Calculated properties

formula  space group  functional  cohesive energy from auxiliary-field quantum Monte Carlo [eV per atom]  fraction of the cohesive energy due to electron correlation [%]
monoclinic Ba4SnC3  C2/m  AFQMC on cohesion (with the RPA's size correction)  4.42  38